Within r²SCAN+rVV10, BiS₃Tl₃ in #11 is found to have an avg. Bader vol. (Tl) of 33.0 Å³, an avg. Bader vol. (Bi) of 21.6 Å³ and an avg. Bader vol. (S) of 26.8 Å³.

O₆ScSr₂W in #2 was studied in r²SCAN+U, where its band gap pressure coefficient equals -7.6 meV/GPa, its calculated ∂Eg/∂(ln V) equals 1.23 eV, its logarithmic volume derivative of the magnetic moment equals 0.29 and its bulk modulus (K) equals 163 GPa.

InIr₂Sn in #123 was studied in r2SCAN, where its volumetric mass density equals 15.17 g/cm^3, its ⟨dNN⟩ equals 2.823 Å, its lattice parameter along the a axis equals 4.302 Å, its lattice constant c equals 3.656 Å and its avg. NN distance at the Ir site (12 neighbors) equals 2.896 Å.

Within r²SCAN+rVV10, Ag₃Cl₃F in #63 is found to have a DOS at EF of 0.36 per eV per atom.

Within r2SCAN, Ca3Co4P4 in I-43m is found to have a m(Co) of 0.56 μ_B.

Within r2SCAN, LuO₄Ta in #36 is found to have an average electron effective mass of 1.64 m0.

Within HSE06, BaCaSbI in R-3m is found to have a calculated monolayer energy gap of 2.50 eV.

BaCaSSe₃Sr₂ in #6 was studied in r2SCAN, where its enthalpy of formation equals -2.34 eV/atom.